PET-MAD, harmonic (on a structure that the potential relaxed and DFT didn't) run on LaIrBeH₂ (space group P6₃/mmc), element: H finished: first phononic band gap edge ratio from a machine-learned interatomic potential (upper/lower, 1 when there is no gap) = 2.19, zero-point vibrational energy (ZPVE) from a machine-learning interatomic potential = 108.6 meV atom⁻¹, MLIP vibrational entropy S_vib at 298 K = 110.5 J/(mol K), constant-volume heat capacity CV at 298 K (MLIP, harmonic approximation) = 77.0 J/(mol K), centroid of the H partial VDOS from a machine-learned force field (MLFF) = 1180 cm^-1, rms displacement of H along one axis at 298 K from a machine-learned potential = 0.148 Å
harmonic phonons in HSE06 (as a correction to r²SCAN's) run on LiBa₂NpO₆ (space group I4/m), element: Np finished: ω_upper/ω_lower of the lowest phonon gap (HSE06, 1 if none) = 1.03, zero-point vibrational energy calculated with HSE06 = 50.2 meV atom⁻¹, lattice vibrational entropy at 298 K from HSE06 harmonic phonons = 277 J/(mol K), heat capacity at 298 K in the harmonic approximation (HSE06) = 209 J/(mol K), HSE06 Np-projected mean phonon frequency = 183 cm^-1, ⟨F⟩_Np (HSE06) = 920 N/m
DFT (PBEsol) run on ilmenite MgSnO₃ finished: minimum optical phonon frequency ω_min at the Γ point (imaginary modes negative) = 153.7 cm^-1, linear CTE α_avg (300 K) = 7.635 ppm/°C, heat-capacity-weighted average of the mode Grüneisen parameters at room temperature = 1.242, heat capacity at constant pressure (300 K) = 95.40 J/(mol K), S(298.15 K) = 83.55 J/(mol K)
a learned potential, harmonic, at constant volume, on a structure that the potential relaxed and DFT didn't run on Tl2P2S6 (space group Immm), element: Tl finished: constant-volume heat capacity CV at 298 K (MLIP, harmonic approximation) = 215 J/(mol K)
PET-OMAD, quasi-harmonic to first order, at constant pressure (on a structure that the potential relaxed and DFT didn't) run on Pd3Tl2S2 (space group R-3m) finished: heat capacity at constant pressure at 300 K by a learned potential = 172.9 J/(mol K)
PET-OMAD-S (machine-learned potential) run on SrMg₂Sb₂ (space group C2/m) finished: linear CTE α_avg (300 K) = 16.60 ppm/°C, heat-capacity-weighted average of the mode Grüneisen parameters at room temperature = 1.427, heat capacity at constant pressure (300 K) = 121.55 J/(mol K), S(298.15 K) = 190.60 J/(mol K)
PBEsol, harmonic, at constant volume run on OsBeGe (space group Fdd2), element: Ge finished: harmonic Cv(298 K) from PBEsol = 63.9 J/(mol K)
harmonic phonons (r²SCAN+U, with PBEsol+U's Born charges) run on Li₂CrO₃ (space group C2/c) finished: r2SCAN+U vibrational entropy S_vib at 298 K = 87.0 J/(mol K), r2SCAN+U frequency of the lowest cell-doubling zone-boundary phonon (imaginary modes listed as negative) = 90 cm^-1, ratio of upper to lower edge of the lowest phonon band gap (r2SCAN+U, 1 if no gap) = 1.09, highest Γ-point phonon frequency without LO-TO splitting (r2SCAN+U) = 808 cm^-1, r2SCAN+U most negative phonon frequency (0 if no imaginary modes) = 0 cm^-1, lowest ω_opt(Γ) (r2SCAN+U, < 0 if imaginary) = 188 cm^-1
PET-OMAD-S (machine-learned potential) run on LaY3S4 (space group Pm-3m) finished: linear CTE α_avg (300 K) = 11.95 ppm/°C, heat-capacity-weighted average of the mode Grüneisen parameters at room temperature = 1.872, heat capacity at constant pressure (300 K) = 187.92 J/(mol K), S(298.15 K) = 248.40 J/(mol K)
DFT (PBEsol) run on AuCu₂ (space group Fd3̄m) finished: minimum optical phonon frequency ω_min at the Γ point (imaginary modes negative) = 56.71 cm^-1, linear CTE α_avg (300 K) = 17.40 ppm/°C, heat-capacity-weighted average of the mode Grüneisen parameters at room temperature = 2.858, heat capacity at constant pressure (300 K) = 75.36 J/(mol K), S(298.15 K) = 119.94 J/(mol K)
PET-OMAD-S (machine-learned potential) run on hcp Mg (space group P6₃/mmc), at 0.5 GPa finished: minimum optical phonon frequency ω_min at the Γ point (imaginary modes negative) = 129.3 cm^-1, linear CTE α_avg (300 K) = 27.00 ppm/°C, CTE perpendicular to c at room temperature = 29.99 ppm/°C, linear thermal expansion coefficient parallel to the c axis at room temperature = 21.02 ppm/°C, heat-capacity-weighted average of the mode Grüneisen parameters at room temperature = 1.725, heat capacity at constant pressure (300 K) = 24.41 J/(mol K) [experiment: Mg (P63/mmc) at ambient pressure: Grüneisen parameter 1.51 (expansion); Mg (hcp, P63/mmc) at ambient pressure: linear thermal expansion coefficient 25.4 10⁻⁶/K (single crystal, in the basal plane), linear thermal expansion coefficient 26.4 10⁻⁶/K (single crystal, along c, 293 to 373 K), heat capacity 25 J/(mol K) (293 to 373 K); Mg (hexagonal, P63/mmc) at ambient pressure: linear thermal expansion coefficient 26 10⁻⁶/K]
PBEsol, harmonic, at constant volume run on CsLiThTe3 (space group Cmcm), element: Cs finished: harmonic Cv(298 K) from PBEsol = 143.4 J/(mol K)